Calculated properties

Compound; Space group; System; Method; Remark; Result
Al₂DyGe₂; P3̄m1; -; r2SCAN; -; "hyperbolic window width ΔE 0.57 eV; CIE 1976 a,b chroma 2; CIE 1976 lightness (L*) 72; CIE a* 0.00; b* (yellowness/blueness) -2; smallest eigenvalue of the plasma frequency tensor 1.83 eV"
Ru₂Ta₃; P4/m; -; PBEsol; -; magnetization M 0.00 μB per atom
Al₃Zn₄; P1̄; -; r2SCAN; -; "first-neighbor distance r(Zn–Al) 2.74 angstrom; NN Zn–Zn separation 2.74 angstrom"
Pt₅Sn; C2/m; -; r2SCAN; -; Fermi-level DOS including spin-orbit effects 0.75 per eV per atom
Hf2TiPt; P4/mmm; -; r2SCAN; -; "unscreened plasma energy of the conduction electrons 3.35 eV; smallest eigenvalue of the unscreened plasma frequency tensor 3.22 eV; energy of the lowest-lying plasmon 12.93 eV; quasi-static Q_LSPR (−ε_1/ε_2) at 633 nm 0.21; solar absorptance of an opaque sample 41 %; daylight transmittance of a 10 nm film 26 %"
CdSe₄Zn₃; P4̄m2; valence-band holes; r2SCAN + spin-orbit coupling; -; "maximum power factor divided by relaxation time at 300 K 7.2 ×10¹⁰ W/(m K² s); maximum power factor divided by relaxation time at 600 K 19 ×10¹⁰ W/(m K² s); maximum power factor divided by relaxation time at 900 K 32 ×10¹⁰ W/(m K² s)"
GeSnTe₂; -; ultrathin sheet; HSE06; doubtful; electron affinity 3.10 eV
Be₂MgSe₃; Cc; -; r2SCAN+rVV10; -; bulk modulus B 69 GPa
Cr₃V; Fm3̄m; -; PBEsol; -; bulk modulus B 262 GPa
C₁₂H₁₆Cl₄N₂O₆Pt; P1̄; -; r2SCAN+rVV10 shifted to the HSE06 gap; -; "theoretical energy difference ΔE (absorption onset minus band gap) 0.14 eV; energy at which direct absorption first reaches 10 per micrometre 3.02 eV; direct optical absorption coefficient α at λ = 589 nm 0.00 per μm; ideal solar cell efficiency for a 0.5 μm thick absorber with direct absorption only 7.1 %"
O₇Pu₂Si₂; C2/m; -; r2SCAN+U; -; "first-neighbor distance r(Si–O) 1.63 angstrom; first-neighbor distance r(Pu–O) 2.36 angstrom"
Al₁₂Ca₁₆Pd; Cm; -; r2SCAN; -; DOS at the Fermi level 0.42 per eV per atom